compound & space group & case & functional & remark & result \\
\hline
dilithium peroxide (Li$_2$O$_2$) & Pnma & electrons as charge carriers & r²SCAN with spin–orbit coupling & - & S at carrier concentration 1e+18 cm⁻³ and T = 300 K -738 uV/K; S at carrier concentration 1e+19 cm⁻³ and T = 300 K -540 uV/K; S at carrier concentration 1e+20 cm⁻³ and T = 300 K -342 uV/K; S at carrier concentration 1e+21 cm⁻³ and T = 300 K -149 uV/K \\
Pb2ZrTiO6 & I4mm & electrons & r²SCAN with spin–orbit coupling & - & S at carrier concentration 1e+18 cm⁻³ and T = 300 K -560 uV/K; S at carrier concentration 1e+19 cm⁻³ and T = 300 K -368 uV/K; S at carrier concentration 1e+20 cm⁻³ and T = 300 K -198 uV/K; S at carrier concentration 1e+21 cm⁻³ and T = 300 K -58 uV/K \\
MoSrBa$_2$O$_6$ & C2/m & electrons as charge carriers & r²SCAN with spin–orbit coupling & - & S at carrier concentration 1e+18 cm⁻³ and T = 300 K -560 uV/K; S at carrier concentration 1e+19 cm⁻³ and T = 300 K -366 uV/K; S at carrier concentration 1e+20 cm⁻³ and T = 300 K -194 uV/K; S at carrier concentration 1e+21 cm⁻³ and T = 300 K -69 uV/K \\
terbium oxysulfide (Tb$_2$O$_2$S) & P$\bar{3}$m1 & electrons as charge carriers & r²SCAN with spin–orbit coupling & - & S at carrier concentration 1e+18 cm⁻³ and T = 300 K -497 uV/K; S at carrier concentration 1e+19 cm⁻³ and T = 300 K -301 uV/K; S at carrier concentration 1e+20 cm⁻³ and T = 300 K -126 uV/K; S at carrier concentration 1e+21 cm⁻³ and T = 300 K -35 uV/K \\
Ag2GeS3 & Cmc21 & electrons & r²SCAN with spin–orbit coupling & - & S at carrier concentration 1e+18 cm⁻³ and T = 300 K -280 uV/K; S at carrier concentration 1e+19 cm⁻³ and T = 300 K -113 uV/K; S at carrier concentration 1e+20 cm⁻³ and T = 300 K -32 uV/K \\
NbAgTeO$_6$ & P$\bar{3}$1c & hole transport & r²SCAN with spin–orbit coupling & The undoped crystal's own electrons and holes change the coefficient by 10 μV/K or more up to 10¹⁸ per cm³ at 600 K and up to 10¹⁹ at 900 K, and the second set's often at heavier doping and lower temperature too. Those values, of which some even have their sign reversed, hang on the gap, and on giving electrons and holes the same relaxation time. r2SCAN usually makes a gap too narrow. HSE06 gives these bands a gap of 1.99 eV & S at carrier concentration 1e+18 cm⁻³ and T = 300 K 680 uV/K; S at carrier concentration 1e+19 cm⁻³ and T = 300 K 482 uV/K; S at carrier concentration 1e+20 cm⁻³ and T = 300 K 288 uV/K; S at carrier concentration 1e+21 cm⁻³ and T = 300 K 122 uV/K \\
MgSiAsP & Cc & hole transport & r²SCAN with spin–orbit coupling & - & S at carrier concentration 1e+18 cm⁻³ and T = 300 K 406 uV/K; S at carrier concentration 1e+19 cm⁻³ and T = 300 K 228 uV/K; S at carrier concentration 1e+20 cm⁻³ and T = 300 K 142 uV/K; S at carrier concentration 1e+21 cm⁻³ and T = 300 K 93 uV/K \\
Zr2NiAs2 & P63/mmc & electrons & r²SCAN with spin–orbit coupling & The undoped crystal's own electrons and holes change the coefficient by 10 μV/K or more up to 10²¹ per cm³ at 300 K, up to 10²¹ at 600 K and up to 10²¹ at 900 K, and the second set's often at heavier doping and lower temperature too. Those values hang on the overlap, and on giving electrons and holes the same relaxation time. r2SCAN can close a real gap. HSE06 gives these bands no gap & S at carrier concentration 1e+18 cm⁻³ and T = 300 K -16 uV/K; S at carrier concentration 1e+19 cm⁻³ and T = 300 K -17 uV/K; S at carrier concentration 1e+20 cm⁻³ and T = 300 K -17 uV/K; S at carrier concentration 1e+21 cm⁻³ and T = 300 K -23 uV/K \\
melilite-type ZnCa$_2$Ge$_2$O$_7$ & - & electrons as charge carriers & HSE06 with spin–orbit coupling & - & S at carrier concentration 1e+18 cm⁻³ and T = 300 K -381 uV/K; S at carrier concentration 1e+19 cm⁻³ and T = 300 K -193 uV/K; S at carrier concentration 1e+20 cm⁻³ and T = 300 K -58 uV/K \\
Sn$_3$Mg$_5$K$_2$ & I4/mmm & electrons as charge carriers & HSE06 with spin–orbit coupling & - & S at carrier concentration 1e+18 cm⁻³ and T = 300 K 18 uV/K; S at carrier concentration 1e+19 cm⁻³ and T = 300 K 16 uV/K; S at carrier concentration 1e+20 cm⁻³ and T = 300 K -8 uV/K; S at carrier concentration 1e+21 cm⁻³ and T = 300 K -42 uV/K \\
lacroixite (NaAl(PO4)F) & - & holes & HSE06 with spin–orbit coupling & - & S at carrier concentration 1e+18 cm⁻³ and T = 300 K 667 uV/K; S at carrier concentration 1e+19 cm⁻³ and T = 300 K 469 uV/K; S at carrier concentration 1e+20 cm⁻³ and T = 300 K 277 uV/K; S at carrier concentration 1e+21 cm⁻³ and T = 300 K 122 uV/K \\
β-silver mercuric iodide & - & electrons as charge carriers & r²SCAN with spin–orbit coupling & - & S at carrier concentration 1e+18 cm⁻³ and T = 300 K -319 uV/K; S at carrier concentration 1e+19 cm⁻³ and T = 300 K -141 uV/K; S at carrier concentration 1e+20 cm⁻³ and T = 300 K -45 uV/K; S at carrier concentration 1e+21 cm⁻³ and T = 300 K -29 uV/K \\
YKRb$_2$F$_6$ & P2$_1$/c & hole transport & HSE06 with spin–orbit coupling & The holes are so heavy that they may hop rather than move in bands, which the calculation assumes & S at carrier concentration 1e+18 cm⁻³ and T = 300 K 837 uV/K; S at carrier concentration 1e+19 cm⁻³ and T = 300 K 639 uV/K; S at carrier concentration 1e+20 cm⁻³ and T = 300 K 440 uV/K; S at carrier concentration 1e+21 cm⁻³ and T = 300 K 242 uV/K \\
hexagonal dysprosium sesquioxide & - & electrons as charge carriers & r²SCAN with spin–orbit coupling & - & S at carrier concentration 1e+18 cm⁻³ and T = 300 K -521 uV/K; S at carrier concentration 1e+19 cm⁻³ and T = 300 K -325 uV/K; S at carrier concentration 1e+20 cm⁻³ and T = 300 K -145 uV/K; S at carrier concentration 1e+21 cm⁻³ and T = 300 K -46 uV/K \\
ZnHg$_2$Te$_3$ & Cc & electrons as charge carriers & HSE06 with spin–orbit coupling & - & S at carrier concentration 1e+18 cm⁻³ and T = 300 K -114 uV/K; S at carrier concentration 1e+19 cm⁻³ and T = 300 K -38 uV/K \\
Al$_3$ScC$_3$ & P6$_3$/mmc & hole transport & HSE06 with spin–orbit coupling & - & S at carrier concentration 1e+18 cm⁻³ and T = 300 K 412 uV/K; S at carrier concentration 1e+19 cm⁻³ and T = 300 K 221 uV/K; S at carrier concentration 1e+20 cm⁻³ and T = 300 K 74 uV/K \\